{"formula": "Ti3TaIr2", "sg": "P4/mmm", "xc": "DFT (r2SCAN)", "lightness in the CIE L*a*b* color space": 76, "a* coordinate in CIELAB color space": 4, "CIE 1976 b* coordinate": -2, "colour coordinate C* (CIELAB)": 4}
{"formula": "tetragonal HfV2H4", "sg": "I41/a, no. 88", "xc": "DFT (r2SCAN)", "lightness in the CIE L*a*b* color space": 82, "a* coordinate in CIELAB color space": -3, "CIE 1976 b* coordinate": 4, "colour coordinate C* (CIELAB)": 6}
{"formula": "Sc3Pt2Au", "sg": "P4/mmm", "xc": "DFT (r2SCAN)", "lightness in the CIE L*a*b* color space": 73, "a* coordinate in CIELAB color space": 4, "CIE 1976 b* coordinate": 38, "colour coordinate C* (CIELAB)": 39}
{"formula": "tetragonal LaTi2Rh2", "sg": "I4/mmm, no. 139", "xc": "DFT (r2SCAN)", "lightness in the CIE L*a*b* color space": 77, "a* coordinate in CIELAB color space": 1, "CIE 1976 b* coordinate": 5, "colour coordinate C* (CIELAB)": 5}
{"formula": "monoclinic AgAuTe2S2", "sg": "P2/c, no. 13", "xc": "r2SCAN+rVV10", "lightness in the CIE L*a*b* color space": 72, "a* coordinate in CIELAB color space": 0.00, "CIE 1976 b* coordinate": 4, "colour coordinate C* (CIELAB)": 4}
{"formula": "tetragonal SrIrPdSi2", "sg": "I-4m2, no. 119", "xc": "DFT (r2SCAN)", "lightness in the CIE L*a*b* color space": 74, "a* coordinate in CIELAB color space": 4, "CIE 1976 b* coordinate": 13, "colour coordinate C* (CIELAB)": 13}
{"formula": "orthorhombic CaRhAl", "sg": "Pbcm, no. 57", "xc": "DFT (r2SCAN)", "lightness in the CIE L*a*b* color space": 78, "a* coordinate in CIELAB color space": 0.00, "CIE 1976 b* coordinate": 5, "colour coordinate C* (CIELAB)": 5}
{"formula": "Pd12CuZn3", "sg": "P4/mmm", "xc": "DFT (r2SCAN)", "lightness in the CIE L*a*b* color space": 83, "a* coordinate in CIELAB color space": 1, "CIE 1976 b* coordinate": 1, "colour coordinate C* (CIELAB)": 2}
{"formula": "Sc5MgAl4", "sg": "P4/mmm", "xc": "DFT (r2SCAN)", "lightness in the CIE L*a*b* color space": 82, "a* coordinate in CIELAB color space": -2, "CIE 1976 b* coordinate": 5, "colour coordinate C* (CIELAB)": 6}
{"formula": "monoclinic AgBiO3", "sg": "C2/m, no. 12", "xc": "DFT (r2SCAN)", "lightness in the CIE L*a*b* color space": 54, "a* coordinate in CIELAB color space": -1, "CIE 1976 b* coordinate": 6, "colour coordinate C* (CIELAB)": 6}
{"formula": "CaY5Zn6", "sg": "Cmmm", "xc": "DFT (r2SCAN)", "lightness in the CIE L*a*b* color space": 75, "a* coordinate in CIELAB color space": 1, "CIE 1976 b* coordinate": 1, "colour coordinate C* (CIELAB)": 1}
{"formula": "tetragonal Ca4Pd2N", "sg": "I4/mmm, no. 139", "xc": "DFT (r2SCAN)", "lightness in the CIE L*a*b* color space": 73, "a* coordinate in CIELAB color space": 10, "CIE 1976 b* coordinate": 4, "colour coordinate C* (CIELAB)": 10}
{"formula": "monoclinic YCu3P2", "sg": "C2/m, no. 12", "xc": "DFT (r2SCAN)", "lightness in the CIE L*a*b* color space": 73, "a* coordinate in CIELAB color space": 2, "CIE 1976 b* coordinate": 3, "colour coordinate C* (CIELAB)": 3}
{"formula": "tetragonal Mg2TiRh4In", "sg": "P4/mmm, no. 123", "xc": "DFT (r2SCAN)", "lightness in the CIE L*a*b* color space": 78, "a* coordinate in CIELAB color space": -1, "CIE 1976 b* coordinate": 1, "colour coordinate C* (CIELAB)": 2}
{"formula": "monoclinic PtAg6Au5", "sg": "C2/m, no. 12", "xc": "DFT (r2SCAN)", "lightness in the CIE L*a*b* color space": 84, "a* coordinate in CIELAB color space": 1, "CIE 1976 b* coordinate": 12, "colour coordinate C* (CIELAB)": 12}
{"formula": "Ba2Ga3Sn", "sg": "Fmmm", "xc": "DFT (r2SCAN)", "lightness in the CIE L*a*b* color space": 71, "a* coordinate in CIELAB color space": 9, "CIE 1976 b* coordinate": -1, "colour coordinate C* (CIELAB)": 9}
{"formula": "tetragonal Sc4FeCo", "sg": "P4/mmm, no. 123", "xc": "DFT (r2SCAN)", "lightness in the CIE L*a*b* color space": 74, "a* coordinate in CIELAB color space": 4, "CIE 1976 b* coordinate": 3, "colour coordinate C* (CIELAB)": 5}
{"formula": "orthorhombic Sc4Al3Sn", "sg": "Pmm2, no. 25", "xc": "DFT (r2SCAN)", "lightness in the CIE L*a*b* color space": 74, "a* coordinate in CIELAB color space": -2, "CIE 1976 b* coordinate": 5, "colour coordinate C* (CIELAB)": 5}
{"formula": "monoclinic Hf6Ni2S", "sg": "C2/m, no. 12", "xc": "DFT (r2SCAN)", "lightness in the CIE L*a*b* color space": 76, "a* coordinate in CIELAB color space": -1, "CIE 1976 b* coordinate": 3, "colour coordinate C* (CIELAB)": 3}
{"formula": "tetragonal Mg5Ag3", "sg": "I4/mmm, no. 139", "xc": "DFT (r2SCAN)", "lightness in the CIE L*a*b* color space": 92, "a* coordinate in CIELAB color space": -2, "CIE 1976 b* coordinate": 1, "colour coordinate C* (CIELAB)": 2}
{"formula": "monoclinic Ca3BiP", "sg": "P2/m, no. 10", "xc": "r2SCAN+rVV10", "lightness in the CIE L*a*b* color space": 67, "a* coordinate in CIELAB color space": 0.00, "CIE 1976 b* coordinate": -2, "colour coordinate C* (CIELAB)": 2}
{"formula": "rhombohedral Fe6CoNi", "sg": "R-3m, no. 166", "xc": "DFT (r2SCAN)", "lightness in the CIE L*a*b* color space": 81, "a* coordinate in CIELAB color space": -4, "CIE 1976 b* coordinate": 3, "colour coordinate C* (CIELAB)": 5}
{"formula": "NbNi8RhAl2", "sg": "P4/mmm", "xc": "DFT (r2SCAN)", "lightness in the CIE L*a*b* color space": 84, "a* coordinate in CIELAB color space": 1, "CIE 1976 b* coordinate": 5, "colour coordinate C* (CIELAB)": 5}
{"formula": "tetragonal Ca2Ni3PdSn4", "sg": "P-4m2, no. 115", "xc": "DFT (r2SCAN)", "lightness in the CIE L*a*b* color space": 78, "a* coordinate in CIELAB color space": 3, "CIE 1976 b* coordinate": 11, "colour coordinate C* (CIELAB)": 12}